Simulation summary

At the rMS-RPBEl level, an ultrathin sheet of ordered GeSe0.5Te0.5 shows an E_vac − E_VBM of 4.15 eV.
According to r2SCAN+rVV10, amorphous Zr82La18 oxynitride with 42% N (remark: a learned potential made the glass) has a density ρ of 5.75 g cm⁻³.
At the DFT (r2SCAN) level, Y2Ni2Ga in Cmmm shows a plasma frequency of 4.48 eV, a Fermi velocity v_F (rms) of 5.26 ×10⁵ m/s, a ρλ of 13.4 ×10⁻¹⁶ Ω m², a minimum unscreened plasma frequency of 3.08 eV, a largest principal value of ω_p of 5.25 eV and a resistivity scaling figure of merit ρλ for the best axis of 9.48 ×10⁻¹⁶ Ω m².
At the DFT (r2SCAN) level, CsUO3 in Pm-3m shows a density ρ of 8.24 g cm⁻³, a formation energy ΔE_cp relative to the most competing phases of -12 meV per atom and an atomisation energy per atom of 6.04 eV per atom.
According to DFT (r2SCAN), Li2AuGe in F-43m has a shear modulus of 34.7 GPa, a tensile modulus of 89.7 GPa, a Poisson's ratio (μ) of 0.29, a density ρ of 7.99 g cm⁻³, a B of 71.7 GPa and an A^U of 3.9.
At the DFT (r2SCAN) level, BaSb2O6 in P-31m shows a wavenumber of the most intense infrared band of 503 1/cm, an intensity of the strongest infrared line of 1897 km/mol, an infrared intensity sum of 5345 km/mol and a highest longitudinal-optic (LO) polar mode frequency of 681 1/cm.
At the PBEsol+DMFT level, a (110)-oriented HfTi2V2N5 surface in I4/mmm (6.3 Å thick) shows a largest persistent d-electron local moment in the paramagnet of 0.955 μ_B, an instantaneous d-shell moment (maximum over sites) of 1.968 μ_B and an effective mass enhancement of 1.926.
At the DFT (r2SCAN) level, CaYPdZn in Amm2 shows a 11 component of the elastic stiffness tensor in Voigt notation of 88.7 GPa, a 12 component of the elastic stiffness tensor in Voigt notation of 53.6 GPa, a 13 component of the elastic stiffness tensor in Voigt notation of 52.8 GPa, a 22 component of the elastic stiffness tensor in Voigt notation of 70.9 GPa, a 23 component of the elastic stiffness tensor in Voigt notation of 40.9 GPa and a 33 component of the elastic stiffness tensor in Voigt notation of 72.0 GPa.
At the DFT (r2SCAN) level, ScCoAl in Cmcm shows a mean atomic volume of 15.5 Å³ per atom.
According to hybrid DFT (HSE06), Cs2Co2PdSe4 in Fmmm has a theoretical minimum direct band gap of 1.97 eV.
According to DFT (r2SCAN), Pd4AgAl in P4/mmm has an ε_1 at 633 nm of -5.6 and an ε_2 at 633 nm of 15.
According to DFT (r2SCAN), Ti2PdAuAl2 in P-6m2 has a theoretical E_gap with SO coupling of 0.00 eV.
According to r2SCAN with HSE06 band edges, indium on the sulfur site in AgInS2 in R-3m (remark: further charges may be stable) has a triple donor level (3+/2+) above E_v of 0.82 eV, a triple donor level (3+/2+) below E_c of 0.09 eV, a double donor level (2+/+) above E_v of 0.87 eV, a double donor level (2+/+) below E_c of 0.04 eV, a donor level (+/0) above E_v of 0.90 eV and a donor level (+/0) below E_c of 0.01 eV.
At the r2SCAN+rVV10 level, ordered Rb1.5Li0.5PaS3 in C2/m shows an effective mass of electrons at an angle of 5° to the normal of the ab plane of 2.4 m0, an electron mass 5° off the a-axis of 4.1 m0 and an effective electron mass in the b direction of 4.7 m0.
According to DFT (r2SCAN), PbNbF6 in Fm-3m has a formation energy from the elements of -2.93 eV per atom.
According to r2SCAN+U and HSE06, TiVO4 in Cm has a largest thickness-shear coupling k² of 4.8 %, a maximum effective transverse piezoelectric coefficient e_31,f of 0.89 C m⁻² and a maximum energy harvesting figure of merit of 3.5 GPa.
According to DFT (r2SCAN), CeCo2P2 in I4/mmm has a log-log slope of magnetic moment versus volume of 2.28 and a B of 137 GPa.
At the DFT (r2SCAN) level, ordered LaCu2Sn1.5Ge0.5 in P-4m2 shows a magnitude of e²qQ/h at the Ge site of 55.2 MHz and a highest ν_NQR(Ge) of 9.21 MHz.
According to DFT (r2SCAN), NiRh3Pt in C2/m has a formation energy from the elements of -0.01 eV per atom.
At the DFT (r2SCAN) level, MoPd6Au in P4/mmm shows a principal component of the electric field gradient at the molybdenum site of 1.88 ×10²¹ V/m², a quadrupole asymmetry parameter for molybdenum of 0.00, a magnitude of e²qQ/h at the Mo site of 1.00 MHz and a highest ν_NQR(Mo) of 0.300 MHz.
At the DFT (r2SCAN) level, Ni2Pt in Immm shows an avg. Im ε_inter for λ from 800 to 2500 nm of 42.
According to hybrid DFT (HSE06), a tungsten-site vacancy complexed with a hydrogen interstitial defect in tungstenite (WS2) in P63/mmc (remark: another spin is within 0.1 eV) has a total magnetisation (charge state -1) of 2 μ_B.
At the DFT (r2SCAN) level, Mn2Pd6Pt in C2/m shows a g(E_F) of 0.84 per eV per atom.
At the hybrid DFT (HSE06) level, a (100)-oriented YRh3P surface in I4mm (3.9 Å thick) shows a density of states N(E) averaged over approximately E_F ± 0.2 eV of 0.311 states/eV per atom.
At the r2SCAN+U level, Cr3BO6 in Pnma (at 600 K) shows a phononic part of the thermal conductivity for heat flow along the crystallographic a axis of 15 W m-1 K-1, a lattice thermal conductivity along [010] of 15 W m-1 K-1 and a lattice thermal conductivity along [001] of 15 W m-1 K-1.
At the MS1 level, ordered HgSn0.5Ge0.5As2 in I-42m shows a formation energy from the elements of 0.00 eV per atom.
According to DFT (r2SCAN), ScWMn in Imma has a scandium 3d occupation number per atom of 1.8, an occupied Sc 3d band centre relative to E_F of -1.47 eV, a tungsten 5d occupation number per atom of 5.3, an occupied W 5d band centre relative to E_F of -2.08 eV, a manganese 3d occupation number per atom of 5.8 and an occupied Mn 3d band centre relative to E_F of -2.00 eV.
According to r2SCAN+rVV10, CsCm2Br6 in P-31m has a magnitude of the Cm spin magnetic moment with spin-orbit coupling of 6.14 μ_B.
According to DFT (r2SCAN), NbNiSn in F-43m has a g(E_F) of 1.12 per eV per atom.
According to DFT (r2SCAN), HfZrCSb in P-6m2 has a PDOS(E_F) of hafnium 5d orbitals per eV per atom of Hf of 0.51, a PDOS(E_F) of zirconium 4d orbitals per eV per atom of Zr of 0.57, a PDOS(E_F) of carbon 2p orbitals per eV per atom of C of 0.097, a PDOS(E_F) of antimony 5s orbitals per eV per atom of Sb of 0.024 and a PDOS(E_F) of antimony 5p orbitals per eV per atom of Sb of 0.56.
At the DFT (r2SCAN) level, PbCdS2 in R-3m shows an energy spacing of the two uppermost valence bands of 1.08 eV.
At the DFT (r2SCAN) level, a (001)-oriented orthorhombic Y2TiO5 surface in Pnma (YO-terminated, with O beneath, from the bulk band edges) shows an E_vac − E_VBM of 5.73 eV.